DFT results

At the r2SCAN level, orthorhombic Nb2PZr (Cmcm) shows an interband ε2 (0.5 eV) of 35, an interband ε2 (0.75 eV) of 36, an interband ε2 (1 eV) of 33, an interband ε2 (1.25 eV) of 31, an interband ε2 (1.5 eV) of 29 and an interband ε2 (2 eV) of 22.
At the r2SCAN level, hexagonal Ga3NiRh2Ti3 (P-62m) shows an interband ε2 (3 eV) of 22 and an interband ε2 (5 eV) of 10.